First-principles data

AgAuGa4 (P4/mmm) by HSE06 → volume of the unit cell 116.7 Å³, number of atoms in the cell 6
LaGa2 (Fd-3m) by r²SCAN → cell volume V 519.5 Å³, number of atoms in the cell 24, volume per atom 21.65 Å³
I<sub>4</sub>PbZn (No. 156) by PBEsol+D3 → unit cell volume 207.0 Å³, number of formula units Z 1
Al<sub>31</sub>C<sub>16</sub>GaS<sub>8</sub>Se<sub>8</sub> (No. 1) by r²SCANh → volume of the conventional unit cell 1009 Å³, number of atoms in the cell 64